First-principles data

Within r2SCAN, rock-salt CdS (space group Fm-3m) is found to have a hole mass in the heaviest direction of 0.52 mₑ, a holes' distance to the next band at their edge of 0.00 eV, a least vertical distance from the electrons' band to the next, near its edge of 5.00 eV and a holes' least distance to the next band, among the states near their edge of 0.00 eV. When CdS (P63mc) is measured, the hole mass is 0.8 m_e (density-of-states). BrCuTe<sub>2</sub> (space group P2<sub>1</sub>/c, #14) was studied in r2SCAN+rVV10, where its hole mass in the heaviest direction equals 2.43 mₑ, its holes' distance to the next band at their edge equals 0.15 eV, its electrons' least distance to the next band, among the states near their edge equals 0.23 eV, its holes' least distance to the next band, among the states near their edge equals 0.00 eV and its mean hole mass within the layers equals 1.40 mₑ. Within r2SCAN, MgN<sub>2</sub>Zr (space group I4<sub>1</sub>/amd, #141) is found to have a hole mass in the heaviest direction of 0.92 mₑ, a holes' distance to the next band at their edge of 0.00 eV, an electrons' least distance to the next band, among the states near their edge of 1.84 eV, a holes' least distance to the next band, among the states near their edge of 0.00 eV, a distance from the electrons' edge to the other spin's of 0.00 eV and a distance from the holes' edge to the other spin's of 0.00 eV. InGa2AsP2 (space group C2) was studied in r2SCAN+rVV10, where its hole mass in the heaviest direction equals 0.55 mₑ, its holes' distance to the next band at their edge equals 0.01 eV, its electrons' least distance to the next band, among the states near their edge equals 0.37 eV, its holes' least distance to the next band, among the states near their edge equals 0.00 eV, its distance from the electrons' edge to the other spin's equals 0.00 eV and its distance from the holes' edge to the other spin's equals 0.00 eV. Within r2SCAN+rVV10, HgLaNaSe<sub>3</sub> (space group R3m, #160) is found to have a hole mass in the heaviest direction of 4.07 mₑ, a holes' distance to the next band at their edge of 0.00 eV, an electrons' least distance to the next band, among the states near their edge of 2.13 eV, a holes' least distance to the next band, among the states near their edge of 0.00 eV, a distance from the electrons' edge to the other spin's of 0.00 eV and a distance from the holes' edge to the other spin's of 0.00 eV. Within r2SCAN+rVV10, zinc indium telluride (space group I-4, #82) is found to have a hole mass in the heaviest direction of 0.57 mₑ, a holes' distance to the next band at their edge of 0.00 eV, an electrons' least distance to the next band, among the states near their edge of 0.30 eV, a holes' least distance to the next band, among the states near their edge of 0.00 eV, a distance from the electrons' edge to the other spin's of 0.00 eV and a distance from the holes' edge to the other spin's of 0.00 eV. BiSbOS2 (space group P4/nmm) was studied in r2SCAN+rVV10, where its hole mass in the heaviest direction equals 4.72 mₑ, its holes' distance to the next band at their edge equals 0.21 eV, its electrons' least distance to the next band, among the states near their edge equals 0.00 eV, its holes' least distance to the next band, among the states near their edge equals 0.00 eV and its mean mass of the heavier carrier equals 0.17 mₑ. ClCsI<sub>2</sub>Sn (space group Pnma, #62) was studied in r2SCAN+rVV10, where its hole mass in the heaviest direction equals 0.25 mₑ, its holes' distance to the next band at their edge equals 0.85 eV, its electrons' least distance to the next band, among the states near their edge equals 0.04 eV, its holes' least distance to the next band, among the states near their edge equals 0.72 eV, its distance from the electrons' edge to the other spin's equals 0.00 eV and its distance from the holes' edge to the other spin's equals 0.00 eV. Within r2SCAN+rVV10, Al<sub>3</sub>InP<sub>4</sub> (space group R3m, #160) is found to have a hole mass in the heaviest direction of 22.5 mₑ, a holes' distance to the next band at their edge of 0.00 eV, an electrons' least distance to the next band, among the states near their edge of 0.63 eV and a holes' least distance to the next band, among the states near their edge of 0.00 eV. La<sub>2</sub>O<sub>4</sub>TeTh (space group P4/mmm, #123) was studied in r2SCAN, where its hole mass in the heaviest direction equals 19.85 mₑ, its holes' distance to the next band at their edge equals 1.47 eV, its electrons' least distance to the next band, among the states near their edge equals 0.31 eV, its holes' least distance to the next band, among the states near their edge equals 0.00 eV, its distance from the electrons' edge to the other spin's equals 0.00 eV and its distance from the holes' edge to the other spin's equals 0.00 eV. BrScTe (space group Pmmn, #59) was studied in r2SCAN+rVV10, where its hole mass in the heaviest direction equals 30.23 mₑ, its holes' distance to the next band at their edge equals 0.84 eV, its electrons' least distance to the next band, among the states near their edge equals 0.00 eV, its holes' least distance to the next band, among the states near their edge equals 0.67 eV, its hole mass in the lightest direction within the layers equals 0.19 mₑ and its ratio of the heaviest to the lightest hole mass within the layers equals 2.3. Br<sub>6</sub>Cd<sub>2</sub>Sr (space group P-31m, #162) was studied in r2SCAN, where its hole mass in the heaviest direction equals 5.45 mₑ, its holes' distance to the next band at their edge equals 0.24 eV, its electrons' least distance to the next band, among the states near their edge equals 0.79 eV, its holes' least distance to the next band, among the states near their edge equals 0.00 eV, its distance from the electrons' edge to the other spin's equals 0.00 eV and its distance from the holes' edge to the other spin's equals 0.00 eV. Within r2SCAN+rVV10, GePdS<sub>3</sub> (space group C2/m, #12) is found to have a hole mass in the heaviest direction of 1.59 mₑ, a holes' distance to the next band at their edge of 0.22 eV, an electrons' least distance to the next band, among the states near their edge of 0.19 eV, a holes' least distance to the next band, among the states near their edge of 0.11 eV, a distance from the electrons' edge to the other spin's of 0.00 eV and a distance from the holes' edge to the other spin's of 0.00 eV. Within r2SCAN, Ba<sub>2</sub>O<sub>6</sub>TeZn (space group R-3m, #166) is found to have a hole mass in the heaviest direction of 3.04 mₑ, a holes' distance to the next band at their edge of 0.36 eV, a least vertical distance from the electrons' band to the next, near its edge of 1.72 eV, a holes' least distance to the next band, among the states near their edge of 0.00 eV, a distance from the electrons' edge to the other spin's of 0.00 eV and a distance from the holes' edge to the other spin's of 0.00 eV. Within r2SCAN, As<sub>2</sub>BaO<sub>8</sub>Pb<sub>2</sub> (space group R-3m, #166) is found to have a hole mass in the heaviest direction of 2.96 mₑ, a holes' distance to the next band at their edge of 0.17 eV, an electrons' least distance to the next band, among the states near their edge of 0.86 eV and a holes' least distance to the next band, among the states near their edge of 0.00 eV. NaOSbSr<sub>2</sub> (space group P4/mmm, #123) was studied in r2SCAN, where its hole mass in the heaviest direction equals 0.71 mₑ, its holes' distance to the next band at their edge equals 0.31 eV, its electrons' least distance to the next band, among the states near their edge equals 1.37 eV, its holes' least distance to the next band, among the states near their edge equals 0.23 eV, its distance from the electrons' edge to the other spin's equals 0.00 eV and its distance from the holes' edge to the other spin's equals 0.00 eV. Within r2SCAN+rVV10, Ca2Ga2O2Se3 (space group P-3m1) (remark: or more) is found to have a hole mass in the heaviest direction of 50 mₑ. Ga2SiO5 (space group Pnma) was studied in r2SCAN, where its hole mass in the heaviest direction equals 10.04 mₑ, its holes' distance to the next band at their edge equals 0.12 eV, its electrons' least distance to the next band, among the states near their edge equals 2.43 eV, its holes' least distance to the next band, among the states near their edge equals 0.00 eV, its distance from the electrons' edge to the other spin's equals 0.00 eV and its distance from the holes' edge to the other spin's equals 0.00 eV. Within r2SCAN, LiMgN (space group Pnma) is found to have a hole mass in the heaviest direction of 4.80 mₑ, a holes' distance to the next band at their edge of 0.08 eV, a least vertical distance from the electrons' band to the next, near its edge of 0.00 eV and a holes' least distance to the next band, among the states near their edge of 0.00 eV.